{"compound": "triclinic BaBiO(AsO4)", "space_group": "P-1", "method": "r²SCAN", "EFG Vzz (Ba) [×10²¹ V/m²]": 6.93, "barium electric field gradient (EFG) asymmetry parameter": 0.59, "Ba NQCC (absolute value) [MHz]": 39.5, "position of the highest-frequency peak in the barium NQR spectrum [MHz]": 20.9, "EFG Vzz (Bi) [×10²¹ V/m²]": -82.4, "bismuth electric field gradient (EFG) asymmetry parameter": 0.41}
{"compound": "orthorhombic K4O(NO2)2", "space_group": "Ccce", "method": "r²SCAN", "EFG Vzz (N) [×10²¹ V/m²]": -11.8, "nitrogen electric field gradient (EFG) asymmetry parameter": 0.33, "N NQCC (absolute value) [MHz]": 5.82, "position of the highest-frequency peak in the nitrogen NQR spectrum [MHz]": 4.84}
{"compound": "LaYC", "space_group": "C2/m", "method": "r2SCAN+rVV10", "EFG Vzz (La) [×10²¹ V/m²]": -10.4, "lanthanum electric field gradient (EFG) asymmetry parameter": 0.72, "La NQCC (absolute value) [MHz]": 52.0, "position of the highest-frequency peak in the lanthanum NQR spectrum [MHz]": 10.5, "EFG Vzz (Y) [×10²¹ V/m²]": 2.84, "yttrium electric field gradient (EFG) asymmetry parameter": 0.74}
{"compound": "rhombohedral LiPbF3", "space_group": "R3c", "method": "r²SCAN", "EFG Vzz (Li) [×10²¹ V/m²]": 0.025, "lithium electric field gradient (EFG) asymmetry parameter": 0.00, "Li NQCC (absolute value) [MHz]": 0.024, "position of the highest-frequency peak in the lithium NQR spectrum [MHz]": 0.012, "EFG Vzz (Pb) [×10²¹ V/m²]": -10.5, "lead electric field gradient (EFG) asymmetry parameter": 0.00}